First-principles data

When Zr<sub>3</sub>Al<sub>3</sub>C (Fd-3m) is calculated with r²SCAN, the V<sub>zz</sub> at the Zr nucleus is -16.6 ×10²¹ V/m², the η of the EFG at Zr is 0.06, the magnitude of C<sub>Q</sub>(Zr) is 70.8 MHz, the frequency of the uppermost Zr NQR line is 21.2 MHz, the V<sub>zz</sub> at the C nucleus is -0.46 ×10²¹ V/m² and the η of the EFG at C is 0.00.

We ran HSE06 on LaRhSn3 (I4mm) and found that its DOS within ~0.2 eV of E<sub>F</sub> is 0.301 states/eV per atom.

When Y<sub>2</sub>ON (I4<sub>1</sub>/amd) is calculated with r²SCAN, the mean atomic volume is 14.2 Å3/atom.

When cubic InP(100) on a rhombohedral LiRhO<sub>2</sub>(10-14) substrate is calculated with r2SCAN+rVV10, the work of interfacial separation is 1.56 J m⁻², the minimum distance across the interface d<sub>min</sub> is 2.25 angstrom and the interfacial dipole energy is 0.25 eV.

When the (100) surface of AlCr5Se8 (F-43m) (ending in half a plane of Cr over 2 Se, from the bulk band edges) is calculated with HSE06, the surface ionization potential (IP) is 5.18 eV.

We ran HSE06 on Cu migration by the interstitial mechanism in CaF2 (fluorite-type, charge +1) (remark: r2SCAN's value in the smaller cell, where this and the later corrections are taken, differs from the larger cell's by 0.27 eV; this method missed its lab check) and found that its E<sub>mig</sub> for diffusion in three dimensions is 1.52 eV.

We ran r²SCAN on V4NO (I41md) and found that its DOS within ~0.4 eV of E<sub>F</sub> is 0.767 states/eV per atom.

We ran r²SCAN on K<sub>2</sub>AuBi (Cmcm) and found that its mean atomic volume is 35.4 Å3/atom.

We ran r²SCAN on ZnCrO<sub>4</sub> (Cmcm) and found that its ⟨q<sub>Bader</sub>⟩(Zn) is 1.47 e, its ⟨q<sub>Bader</sub>⟩(Cr) is 2.20 e and its ⟨q<sub>Bader</sub>⟩(O) is -0.92 e.

We ran r²SCAN on LaPtP (I4<sub>1</sub>md) and found that its formation energy per atom is -1.55 eV atom⁻¹.

We ran r2SCAN+rVV10 on C4H8BNaO4 (C2/c) and found that its sodium phonon band centre is 191 1/cm, its hydrogen phonon band centre is 1696 1/cm, its boron phonon band centre is 869 1/cm, its carbon phonon band centre is 812 1/cm and its oxygen phonon band centre is 547 1/cm.

We ran LDA on TiPtS<sub>2</sub>Se<sub>2</sub> (P-3m1) and found that its mean atomic volume is 19.0 Å3/atom.

We ran HSE06 with spin–orbit coupling on conduction-band electrons in RbSrCl₃ (No. 62) and found that its max. power factor/τ (T = 300 K) is 2.6 ×10¹⁰ W/(m K² s), its max. power factor/τ (T = 600 K) is 7.4 ×10¹⁰ W/(m K² s) and its max. power factor/τ (T = 900 K) is 14 ×10¹⁰ W/(m K² s).

When ordered Mg<sub>0.5</sub>Zn<sub>0.5</sub>Se (I-42d) is calculated with r2SCAN+rVV10, the bulk/shear modulus ratio is 2.67, the longitudinal sound velocity v<sub>L</sub> is 4.55 km/s, the shear wave velocity is 2.27 km/s, the average sound speed v<sub>avg</sub> is 2.55 km/s, the Debye temp. is 262 K and the minimal lattice thermal conductivity (k<sub>min</sub>) is 0.60 W/(m·K).

We ran r²SCAN on Cu14ZnGa (Amm2) and found that its product of resistivity and electron mean free path along the least favourable axis is 9.01 ×10⁻¹⁶ Ω m².

When Y<sub>3</sub>Ag (Immm) is calculated with r²SCAN, the plasma frequency ω<sub>p</sub> is 3.07 eV, the Fermi velocity v<sub>F</sub> (rms) is 2.94 ×10⁵ m/s, the bulk resistivity × electron mean free path is 17.6 ×10⁻¹⁶ Ω m², the smallest intraband plasma frequency is 2.74 eV, the largest principal plasma frequency is 3.47 eV and the resistivity–mean free path product along the best axis is 15.7 ×10⁻¹⁶ Ω m².

When Rh<sub>2</sub>Pt<sub>4</sub>Cu<sub>3</sub> (C2/m) is calculated with r²SCAN, the d<sub>NN</sub>(Pt–Cu) is 2.60 angstrom and the d<sub>NN</sub>(Rh–Cu) is 2.66 angstrom.

When In3Al2P2Sb3 (R3m) (-3% biaxial strain in the (0001) plane) is calculated with GAM, the lowest zone-center optical phonon frequency (negative if imaginary) is 31.75 1/cm.

When Sr2Pd4Ga3Bi (P-4m2) is calculated with r²SCAN, the calculated band gap is 0.00 eV.

We ran r2SCAN+rVV10 on C16H10Br2F4N2 (P-1) and found that its hull distance is 338 meV atom⁻¹, its E<sub>coh</sub> per atom is 5.01 eV atom⁻¹ and its density is 2.00 g/cm3.

When CdHg2Mn2O5 (R3m) is calculated with r²SCAN, the magnetic moment per atom is 0.96 Bohr magnetons per atom.

When Rb<sub>3</sub>PrTb<sub>2</sub>Te<sub>6</sub> (C2/m) is calculated with r2SCAN+rVV10, the n(Rb 4p) per atom summed over filled states is 6.0, the occupied Rb 4p band centre relative to the VBM is -11.11 eV, the n(Pr 5d) per atom summed over filled states is 1.9, the n(Tb 5d) per atom summed over filled states is 1.8, the n(Te 5s) per atom summed over filled states is 1.7 and the occupied Te 5s band centre relative to the VBM is -9.98 eV.

We ran r2SCAN+rVV10 on tetragonal TiAl<sub>3</sub>(112) on a monoclinic HfO<sub>2</sub>(10-1) substrate and found that its minimum distance across the interface d<sub>min</sub> is 1.88 angstrom and its interfacial dipole energy is 0.737 eV.

When ScZr<sub>3</sub>Fe (Pnma) is calculated with r²SCAN, the V<sub>zz</sub> at the Sc nucleus is -1.38 ×10²¹ V/m², the η of the EFG at Sc is 0.74, the magnitude of C<sub>Q</sub>(Sc) is 7.32 MHz, the frequency of the uppermost Sc NQR line is 1.48 MHz, the V<sub>zz</sub> at the Fe nucleus is 1.92 ×10²¹ V/m² and the η of the EFG at Fe is 0.91.

When AgBiCr<sub>4</sub>O<sub>14</sub> (I4) is calculated with r2SCAN with spin–orbit coupling (remark: The holes are so heavy that they may hop rather than move in bands, which the calculation assumes), the undoped conductivity σ divided by scattering time τ at 900 K is 2.7e-05 ×10¹⁸ per Ω m s.

We ran r2SCAN+U+rVV10 shifted to the HSE06 gap on Na<sub>2</sub>HgMnI<sub>6</sub> (R3) and found that its refractive index at 589 nm (E ⊥ c) is 2.29 and its refractive index n<sub>c</sub> at 589 nm is 2.21.

When SrAlB3O6F2 (P21/c) is calculated with r²SCAN, the magnitude of C<sub>Q</sub>(Al) is 3.64 MHz and the frequency of the uppermost Al NQR line is 1.06 MHz.

We ran r²SCAN on Cu<sub>2</sub>CdSnS<sub>2</sub>Te<sub>2</sub> (C2) (remark: doubtful: the gap is so narrow that the bands may be inverted) and found that its m<sub>e</sub>* is 0.06 m_0.

We ran r2SCAN+rVV10 on Sr2SnTe4 (Ama2) and found that its V<sub>zz</sub> at the Sn nucleus is 3.08 ×10²¹ V/m² and its η of the EFG at Sn is 0.09.

We ran r²SCAN on BaZnP2O7 (P-1) and found that its highest phonon frequency ω<sub>max</sub> is 1259 1/cm, its frequency of the highest longitudinal optical (LO) mode at the Γ point is 1259 1/cm, its arithmetic mean of the phonon frequencies is 466 1/cm, its θ<sub>D</sub> (from mean phonon frequency) is 893 K, its widest phononic band gap is 134 1/cm and its phonon zero-point energy E<sub>ZP</sub> is 86.6 meV atom⁻¹.

We ran HSE06 on C16H16NOP (P21) and found that its calculated smallest direct band-gap energy E<sub>g</sub>,dir is 3.96 eV and its calculated E<sub>g</sub>^SOC is 3.96 eV.

When Zn(0001) in contact with corundum-type Al<sub>2</sub>O<sub>3</sub>(11−20) is calculated with r2SCAN+rVV10 with HSE06 band edges, the n-type SBH is 2.38 eV.